First-principles data

HSE predicts that VCo3 (P63/mmc, No. 194) has a N(E) within ~0.4 eV of EF of 0.340 states/eV per atom.

HSE predicts that a neutral H interstitial in CaCu7O12 (Im-3) (40-atom cell) has a N(E) within ~0.4 eV of EF of 0.223 states/eV per atom.